DFT results

* a-Sn0.79Si0.21O2: r²SCAN+rVV10 (remark: a learned potential made the glass; this method failed its lab check; its conductivities tend to be low) Allen-Feldman thermal conductivity at 600 K 0.771 W m⁻¹ K⁻¹
* amorphous zirconium hafnium lanthanum oxynitride (Hf/(Zr+Hf+La) = 0.4, La/(Zr+Hf+La) = 0.07, N/(N+O) = 0.5): r²SCAN+rVV10 (remark: a learned potential made the glass; this method failed its lab check; its conductivities tend to be low) Allen-Feldman thermal conductivity at 600 K 1.00 W m⁻¹ K⁻¹
* a-Ta0.75La0.19Zn0.06O2.22: r²SCAN+rVV10 (remark: a learned potential made the glass; this method failed its lab check; its conductivities tend to be low) Allen-Feldman thermal conductivity at 600 K 0.772 W m⁻¹ K⁻¹
* a-Hf0.5Ta0.5O2.25: r²SCAN+rVV10 (remark: a learned potential made the glass; this method failed its lab check; its conductivities tend to be low) Allen-Feldman thermal conductivity at 100 K 0.384 W m⁻¹ K⁻¹, Allen-Feldman thermal conductivity at 150 K 0.526 W m⁻¹ K⁻¹, Allen-Feldman thermal conductivity at 200 K 0.636 W m⁻¹ K⁻¹, Allen-Feldman thermal conductivity at 250 K 0.718 W m⁻¹ K⁻¹, Allen-Feldman thermal conductivity at 400 K 0.858 W m⁻¹ K⁻¹, Allen-Feldman thermal conductivity at 500 K 0.903 W m⁻¹ K⁻¹
* amorphous Zr84Y16 oxide: r²SCAN+rVV10 (remark: a learned potential made the glass; this method failed its lab check; its conductivities tend to be low) Allen-Feldman thermal conductivity at 600 K 1.20 W m⁻¹ K⁻¹
* amorphous Si78Al22 oxynitride with 60% N: r²SCAN+rVV10 (remark: a learned potential made the glass; this method failed its lab check; its conductivities tend to be low) Allen-Feldman thermal conductivity at 100 K 0.484 W m⁻¹ K⁻¹, Allen-Feldman thermal conductivity at 150 K 0.767 W m⁻¹ K⁻¹, Allen-Feldman thermal conductivity at 200 K 0.983 W m⁻¹ K⁻¹, Allen-Feldman thermal conductivity at 250 K 1.14 W m⁻¹ K⁻¹, Allen-Feldman thermal conductivity at 400 K 1.43 W m⁻¹ K⁻¹, Allen-Feldman thermal conductivity at 500 K 1.53 W m⁻¹ K⁻¹
* a-Zr0.93Y0.07O1.96: r²SCAN+rVV10 (remark: a learned potential made the glass; this method failed its lab check; its conductivities tend to be low) Allen-Feldman thermal conductivity at 600 K 1.24 W m⁻¹ K⁻¹
* amorphous Ge50Pb36Al14 oxide: r²SCAN+rVV10 (remark: a learned potential made the glass; this method failed its lab check; its conductivities tend to be low) Allen-Feldman thermal conductivity at 600 K 0.503 W m⁻¹ K⁻¹